DFT results

| formula | space group | method | result | lab value |
|---|---|---|---|---|
| Zr3RhS | Cmcm | r²SCAN | energy above the convex hull 0.0 meV per atom; E_coh per atom 6.21 eV atom⁻¹; density of states at the Fermi energy 0.38 per eV per atom; γ_band 4.45 mJ/(mol K²); mass density 6.92 g/cc | - |
| Co2ZnAl | P4/mmm | r²SCAN | energy above the convex hull 102 meV per atom; E_coh per atom 3.83 eV atom⁻¹; density of states at the Fermi energy 0.54 per eV per atom; γ_band 5.12 mJ/(mol K²); mass density 7.51 g/cc | - |
| In2CrS4 | Imma | r²SCAN | energy above the convex hull 45 meV per atom; E_coh per atom 3.68 eV atom⁻¹; density of states at the Fermi energy 0.08 per eV per atom; γ_band 1.33 mJ/(mol K²); mass density 4.45 g/cc | In2CrS4 (spinel, Fd-3m): density = 4.58 g/cm³ (X-ray density) |
| ScPd9Ag2 | P4/mmm | r²SCAN | energy above the convex hull 21 meV per atom; E_coh per atom 4.20 eV atom⁻¹; density of states at the Fermi energy 0.85 per eV per atom; γ_band 24.1 mJ/(mol K²); mass density 10.86 g/cc | - |
| La2CoPd3Ge4 | P4mm | r²SCAN | energy above the convex hull 16 meV per atom; E_coh per atom 4.82 eV atom⁻¹; density of states at the Fermi energy 0.61 per eV per atom; γ_band 14.4 mJ/(mol K²); mass density 8.41 g/cc | - |
| Sc2Fe5GaB2 | P4/mbm | r²SCAN | energy above the convex hull 178 meV per atom; E_coh per atom 4.89 eV atom⁻¹; density of states at the Fermi energy 0.45 per eV per atom; γ_band 10.5 mJ/(mol K²); mass density 6.44 g/cc | - |
| Hf3Mn2Pd | P4/mmm | r²SCAN | energy above the convex hull 90 meV per atom; E_coh per atom 5.20 eV atom⁻¹; density of states at the Fermi energy 0.29 per eV per atom; γ_band 4.14 mJ/(mol K²); mass density 12.73 g/cc; formation energy per atom including spin-orbit coupling -0.271 eV atom⁻¹ | - |
| Mg2Ag3 | C2/m | r²SCAN | energy above the convex hull 22 meV per atom; E_coh per atom 2.56 eV atom⁻¹; density of states at the Fermi energy 0.26 per eV per atom; γ_band 3.10 mJ/(mol K²); mass density 6.94 g/cc | - |
| Zr5Ge2Bi2 | Cmce | r²SCAN | energy above the convex hull 0.0 meV per atom; E_coh per atom 5.25 eV atom⁻¹; density of states at the Fermi energy 0.61 per eV per atom; γ_band 13.05 mJ/(mol K²); mass density 8.49 g/cc; formation energy per atom including spin-orbit coupling -0.702 eV atom⁻¹ | - |
| Ca4In3Al | P4/mmm | r²SCAN | energy above the convex hull 38 meV per atom; E_coh per atom 2.87 eV atom⁻¹; density of states at the Fermi energy 0.41 per eV per atom; γ_band 7.76 mJ/(mol K²); mass density 3.99 g/cc | - |
| Tl2Cu3CrF12 | C2/m | r²SCAN+U | energy above the convex hull 32 meV per atom; density of states at the Fermi energy 0.10 per eV per atom; γ_band 4.1 mJ/(mol K²); mass density 5.55 g/cc; formation energy per atom including spin-orbit coupling -2.119 eV atom⁻¹ | - |
| BaZnIn | C2/m | r²SCAN | energy above the convex hull 54 meV per atom; E_coh per atom 2.38 eV atom⁻¹; density of states at the Fermi energy 0.79 per eV per atom; γ_band 5.58 mJ/(mol K²); mass density 5.95 g/cc | - |
| SrLaIn4 | F-43m | r²SCAN | energy above the convex hull 91 meV per atom; E_coh per atom 3.11 eV atom⁻¹; density of states at the Fermi energy 0.58 per eV per atom; γ_band 8.22 mJ/(mol K²); mass density 6.79 g/cc | - |
| Zr3Ga2 | P4/mbm | r²SCAN | energy above the convex hull 0.0 meV per atom; E_coh per atom 5.17 eV atom⁻¹; density of states at the Fermi energy 0.66 per eV per atom; γ_band 7.75 mJ/(mol K²); mass density 6.86 g/cc | - |
| La4RhTe3 | P2/c | r²SCAN+rVV10 | energy above the convex hull 31 meV per atom; E_coh per atom 5.33 eV atom⁻¹; density of states at the Fermi energy 0.58 per eV per atom; γ_band 10.88 mJ/(mol K²); mass density 6.62 g/cc; formation energy per atom including spin-orbit coupling -1.540 eV atom⁻¹ | - |
| K3Ce3InSe8 | R-3m | r²SCAN+rVV10 | energy above the convex hull 60 meV per atom; E_coh per atom 4.37 eV atom⁻¹; density of states at the Fermi energy 0.95 per eV per atom; γ_band 33.5 mJ/(mol K²); mass density 4.50 g/cc | - |
| Ba2ZnIn4Ga3 | P-4m2 | r²SCAN | energy above the convex hull 25 meV per atom; E_coh per atom 2.84 eV atom⁻¹; density of states at the Fermi energy 0.29 per eV per atom; γ_band 6.9 mJ/(mol K²); mass density 6.43 g/cc | - |
| La3SnN2 | Pmmn | r²SCAN+rVV10 | energy above the convex hull 48 meV per atom; E_coh per atom 5.62 eV atom⁻¹; density of states at the Fermi energy 0.53 per eV per atom; γ_band 7.50 mJ/(mol K²); mass density 6.27 g/cc; formation energy per atom including spin-orbit coupling -1.332 eV atom⁻¹ | - |
| Eu5Sn2As6 | Pbam | r²SCAN+rVV10 | energy above the convex hull 0.0 meV per atom; E_coh per atom 3.98 eV atom⁻¹; density of states at the Fermi energy 0.22 per eV per atom; γ_band 6.6 mJ/(mol K²); mass density 6.88 g/cc; formation energy per atom including spin-orbit coupling -1.114 eV atom⁻¹ | - |
| Cu3AsSe2S2 | Fmm2 | r²SCAN | energy above the convex hull 28 meV per atom; E_coh per atom 3.42 eV atom⁻¹; density of states at the Fermi energy 0.15 per eV per atom; γ_band 2.88 mJ/(mol K²); mass density 5.13 g/cc | - |
| Rb3Tl2PaO6 | P-3m1 | r²SCAN | energy above the convex hull 109 meV per atom; E_coh per atom 4.42 eV atom⁻¹; density of states at the Fermi energy 0.16 per eV per atom; γ_band 4.6 mJ/(mol K²); mass density 6.45 g/cc; formation energy per atom including spin-orbit coupling -1.940 eV atom⁻¹ | - |
| La2MgIn3 | Fmmm | r²SCAN | energy above the convex hull 20 meV per atom; E_coh per atom 3.39 eV atom⁻¹; density of states at the Fermi energy 0.61 per eV per atom; γ_band 8.58 mJ/(mol K²); mass density 6.31 g/cc | - |
| Ca3CuAu | C2/m | r²SCAN | energy above the convex hull 52 meV per atom; E_coh per atom 3.10 eV atom⁻¹; density of states at the Fermi energy 0.69 per eV per atom; γ_band 8.10 mJ/(mol K²); mass density 4.61 g/cc; formation energy per atom including spin-orbit coupling -0.388 eV atom⁻¹ | - |
| ScPd2Al2 | C2/m | r²SCAN | energy above the convex hull 91 meV per atom; E_coh per atom 4.70 eV atom⁻¹; density of states at the Fermi energy 0.35 per eV per atom; γ_band 4.10 mJ/(mol K²); mass density 6.16 g/cc | - |
| Mg3Pd12Al | P4/mmm | r²SCAN | energy above the convex hull 20 meV per atom; E_coh per atom 4.12 eV atom⁻¹; density of states at the Fermi energy 0.88 per eV per atom; γ_band 33.3 mJ/(mol K²); mass density 9.51 g/cc | - |
| La12Ni5Al | Immm | r²SCAN | energy above the convex hull 8 meV per atom; E_coh per atom 4.34 eV atom⁻¹; density of states at the Fermi energy 0.88 per eV per atom; γ_band 37.6 mJ/(mol K²); mass density 6.41 g/cc | - |
| LaCrMnC2 | I-4m2 | r²SCAN | energy above the convex hull 92 meV per atom; E_coh per atom 5.32 eV atom⁻¹; density of states at the Fermi energy 0.36 per eV per atom; γ_band 4.30 mJ/(mol K²); mass density 6.82 g/cc | - |
| Sr2Ag4Zn3Al | P-4m2 | r²SCAN | energy above the convex hull 56 meV per atom; E_coh per atom 2.52 eV atom⁻¹; density of states at the Fermi energy 0.43 per eV per atom; γ_band 10.1 mJ/(mol K²); mass density 6.33 g/cc | - |
| AgCoIrO6 | P-31c | r²SCAN+U | energy above the convex hull 89 meV per atom; density of states at the Fermi energy 0.46 per eV per atom; γ_band 9.81 mJ/(mol K²); mass density 7.67 g/cc; formation energy per atom including spin-orbit coupling -0.696 eV atom⁻¹ | - |
| Cs2LiNiI6 | P-3m1 | r²SCAN+U+rVV10 | energy above the convex hull 50 meV per atom; density of states at the Fermi energy 0.36 per eV per atom; γ_band 8.4 mJ/(mol K²); mass density 4.89 g/cc; formation energy per atom including spin-orbit coupling -1.037 eV atom⁻¹ | - |
| YNi2Al | Pmma | r²SCAN | energy above the convex hull 43 meV per atom; E_coh per atom 4.77 eV atom⁻¹; density of states at the Fermi energy 0.52 per eV per atom; γ_band 4.88 mJ/(mol K²); mass density 5.96 g/cc | - |
| Ta7Nb | I4/mmm | r²SCAN | energy above the convex hull 9 meV per atom; E_coh per atom 7.77 eV atom⁻¹; density of states at the Fermi energy 1.26 per eV per atom; γ_band 23.76 mJ/(mol K²); mass density 15.64 g/cc; formation energy per atom including spin-orbit coupling -0.001 eV atom⁻¹ | - |